We ran HSE06 on the O 1s core level of MgV2O4 (space group I41/a) and found that its binding energy from the valence band top is 528.28 eV. We ran r2SCAN on the 2p core orbital of zinc in 4H-zinc monosulfide (reference: zinc, in space group 194) and found that its binding energy from the valence band top is 1020.97 eV, its binding energy shift is -0.83 eV, its initial state part of the shift is -2.08 eV and its screening part of the shift is 1.26 eV. When the O 1s core level of C8H8CuN6O4 (space group P21/c) is calculated with HSE06, the binding energy from the valence band top is 530.64 eV. When the 2p3/2 core orbital of titanium in lead zirconate titanate 50/50 (space group R3m) is calculated with HSE06, the binding energy from the valence band top is 455.78 eV. When the 4f core orbital of bismuth in tetradymite-type Bi2Te2Se (reference: bismuth, in space group 166) is calculated with r2SCAN, the binding energy from the valence band top is 157.53 eV, the binding energy shift is 0.53 eV, the initial state part of the shift is 0.35 eV and the screening part of the shift is 0.18 eV. When the O 1s core level of Gd2TiO5 (space group Pnma) (reference: IrO2, in space group 136) is calculated with r2SCAN, the binding energy from the valence band top is 527.70 eV, the binding energy shift is -2.30 eV, the initial state part of the shift is -3.66 eV and the screening part of the shift is 1.37 eV. When the 2p core orbital of copper in BaYCuSe3 (space group Cmcm) (reference: copper, in space group 225) is calculated with r2SCAN, the binding energy from the valence band top is 932.33 eV, the binding energy shift is -0.37 eV, the initial state part of the shift is -1.41 eV and the screening part of the shift is 1.04 eV. We ran r2SCAN on the 4f core orbital of hafnium in hafnium zirconate (space group P-1) (reference: hafnium, in space group 194) and found that its binding energy from the valence band top is 14.26 eV, its binding energy shift is 0.06 eV, its initial state part of the shift is -1.85 eV and its screening part of the shift is 1.91 eV. We ran HSE06 on the 1s core orbital of oxygen in orthorhombic-I hafnium(IV) oxide (space group Pbca) and found that its binding energy from the valence band top is 526.50 eV. We ran r2SCAN on the 1s core orbital of oxygen in orthorhombic antiperovskite Ca3GeO (space group Pnma) (reference: IrO2, in space group 136) and found that its binding energy from the valence band top is 530.54 eV, its binding energy shift is 0.54 eV, its initial state part of the shift is -0.55 eV and its screening part of the shift is 1.09 eV. When the 1s core orbital of oxygen in Te2SO7 (space group Pmn2_1) (reference: IrO2, in space group 136) is calculated with r2SCAN, the binding energy from the valence band top is 529.40 eV, the binding energy shift is -0.60 eV, the initial state part of the shift is -2.45 eV and the screening part of the shift is 1.85 eV. We ran HSE06 on the 1s core orbital of nitrogen in InGaN2 (space group Pmc2_1) and found that its binding energy from the valence band top is 394.56 eV. When the 2p core orbital of phosphorus in C2H3O7PU (space group P2_1/c) (reference: CoP, in space group 62) is calculated with r2SCAN, the binding energy from the valence band top is 130.81 eV, the binding energy shift is 1.31 eV, the initial state part of the shift is -1.23 eV and the screening part of the shift is 2.54 eV. When the 3d5/2 core orbital of arsenic in chalcopyrite magnesium germanium diarsenide is calculated with HSE06, the binding energy from the valence band top is 39.76 eV. We ran HSE06 on the 2p3/2 core orbital of scandium in orthorhombic lanthanum scandium oxide and found that its binding energy from the valence band top is 397.33 eV. When the Ga 2p3/2 core level of Ga3AlP4 (space group I-42m) is calculated with HSE06, the binding energy from the valence band top is 1113.35 eV.